DFT results

Q: What does r2SCAN give for a (210) slab of cubic antiperovskite Mg3SbN (terminated by half a layer of MgSb, with Mg2N beneath)?
A: The tensile surface stress τ averaged over in-plane directions is 0.5 N/m.

Q: What does r2SCAN give for a (110) slab of FeSi-type RhSn (Sn-terminated, with RhSn beneath)?
A: The tensile surface stress τ averaged over in-plane directions is 2.7 N/m.

Task: estimate the r2SCAN result for a (001) slab of Ca5Pd2Au (No. 140) (terminated by half a layer of Au, with 2 Ca beneath).
Answer: tensile surface stress τ averaged over in-plane directions -0.6 N/m

Task: estimate the r²SCAN+rVV10 result for the (110) surface of MgSn3Te4 (P4/mmm) (ending in MgSn3Te4 over MgSn3Te4).
Answer: tensile surface stress τ averaged over in-plane directions -0.2 N/m